According to r2SCAN meta-GGA, Zn7Cu2Se8 (Imm2) has a total spin moment of 0.00 μB/formula unit.